With r2SCAN meta-GGA, we obtain for hexagonal Pt$_2$Re [P6$_3$/mmc, hexagonal] a magnetic moment of 0.00 μB per formula unit.